intermetallic Y5Au4Ga in P4/mmm, No. 123 by DFT (r2SCAN) => volume of the conventional unit cell 230.0 Å³, number of formula units Z 1
TaNbC2 in P-6m2 by DFT (PBEsol) => volume of the conventional unit cell 45.29 Å³, number of atoms in the cell 4
intermetallic MgZr6Sn in P-6m2, No. 187 by DFT (PBEsol) => volume of the conventional unit cell (Z = 1) 172.7 Å³, volume per atom 21.59 Å³
cobalt manganese germanide (Co2MnGe) in Fm-3m, No. 225 by HSEsol => volume of the conventional unit cell (Z = 4) 181.0 Å³